First-principles data

DFT-PBEsol predicts that CoNi2Ru (Imm2) has a unit cell volume (Z = 2) of 90.05 Å³.
DFT (r2SCAN) gives CaLaMgAg (F-43m) a unit cell volume of 457.0 Å³, a number of formula units Z of 4 and a volume per atom of 28.56 Å³.
r2SCAN+rVV10 predicts that AsH3O3 (R-3) has a unit cell volume (hexagonal axes) of 428.4 Å³ and a number of formula units Z of 6.
hybrid DFT (HSE06) predicts that B6La (Pm-3m) has a unit cell volume (7 atoms) of 70.96 Å³.
r2SCAN+rVV10 gives ordered Hg0.75Zn0.25S (P-43m) a unit cell volume (8 atoms) of 190.9 Å³ and a volume per atom of 23.86 Å³.
vdW-DF predicts that AsIn4N2Sb (Pmm2) has a unit cell volume of 199.6 Å³ and a number of atoms in the cell of 8.
DFT (LDA) predicts that Ge2NiTi (Pmn2_1) has a unit cell volume of 112.7 Å³ and a number of atoms in the cell of 8.
PET-OMat-S (machine-learned potential) predicts that AgIn (P4/mmm) has a unit cell volume of 42.08 Å³ and a number of formula units Z of 1.
r2SCANh gives rock-salt RbBr (Fm-3m) a unit cell volume (Z = 4) of 331.8 Å³.
DFT (r2SCAN) predicts that CaMgPd (P-62m) has a unit cell volume of 200.7 Å³ and a number of atoms in the cell of 9.
r2SCAN+rVV10 gives CdMg2S4Zn (I-42m) a unit cell volume of 355.0 Å³, a number of formula units Z of 2 and a volume per atom of 22.19 Å³.
DFT (r2SCAN) predicts that Ba2InO6P (Fm-3m) has a unit cell volume of 494.6 Å³ and a number of formula units Z of 4.
PET-OMAD-S (machine-learned potential) gives La4P2SSb (P2/m) a unit cell volume of 225.4 Å³ and a number of formula units Z of 1.
DFT (r2SCAN) predicts that AgGaPt2 (Fmmm) has a unit cell volume of 245.4 Å³ and a number of atoms in the cell of 16.
MACE-MPA-0 (machine-learned potential) gives Cu5MgO6 (Cm) a unit cell volume of 281.4 Å³ and a number of formula units Z of 2.
DFT (r2SCAN) gives AsGa3NP (P3m1) a unit cell volume (12 atoms) of 215.2 Å³.
WC gives AuPSr2 (R-3m) (remark: doubtful: it relaxed to a cell whose proportions differ from the given one's by over 8%) a unit cell volume (hexagonal axes, Z = 3) of 351.1 Å³ and a volume per atom of 29.25 Å³.
rev-vdW-DF2 predicts that CdCl2-type I2Ni (remark: not the ground state) has a unit cell volume (hexagonal axes) of 259.9 Å³ and a number of formula units Z of 3.
DFT-PBEsol predicts that CuS2Sc (R-3m) has a unit cell volume (hexagonal axes) of 253.6 Å³ and a number of atoms in the cell of 12.
hybrid DFT (HSE06) predicts that Co4FeGe3 (P4/mmm) has a unit cell volume (8 atoms) of 96.73 Å³.
DFT-PBEsol gives CoPd (P-6m2) a unit cell volume of 25.51 Å³, a number of formula units Z of 1 and a volume per atom of 12.75 Å³.
EAM (force field) gives CoFe (C2/m) a unit cell volume (Z = 4) of 90.54 Å³.
DFT-PBEsol predicts that AsGaInN (Pmm2) has a unit cell volume (Z = 1) of 74.23 Å³.
DFT (r2SCAN) gives CHfInTiV (Pmmm) a unit cell volume of 77.88 Å³ and a number of formula units Z of 1.
hybrid DFT (HSE06) gives AlInSe2 (C2/c) a unit cell volume of 447.4 Å³, a number of formula units Z of 4 and a volume per atom of 27.96 Å³.
DFT (r2SCAN) gives CaO6Ta2 (P4_2/mnm) a unit cell volume (Z = 2) of 226.3 Å³.
optB88-vdW gives SiTa2 (I4/mcm) a unit cell volume of 194.9 Å³, a number of atoms in the cell of 12 and a volume per atom of 16.24 Å³.
DFT-PBEsol gives InPd5 (R32) a unit cell volume (hexagonal axes) of 275.0 Å³, a number of formula units Z of 3 and a volume per atom of 15.28 Å³.
DFT (r2SCAN) predicts that PdSb2 (Pa-3) has a unit cell volume of 278.0 Å³, a number of formula units Z of 4 and a volume per atom of 23.17 Å³.
optB88-vdW predicts that HfSe4Ta (P-3m1) has a unit cell volume (Z = 2) of 293.2 Å³.
DFT (r2SCAN) gives cubic CaSiO3 perovskite (Pm-3m) a unit cell volume of 45.53 Å³ and a number of formula units Z of 1.
rev-vdW-DF2 gives PdPtTe2 (P2_1/m) a unit cell volume (Z = 2) of 190.9 Å³ and a volume per atom of 23.87 Å³.